According to r2SCAN, EuReN$_{3}$ [C2/c] has a maximum local spin magnetic moment μ$_{spin}$ within a sphere of 6.57 μ_B.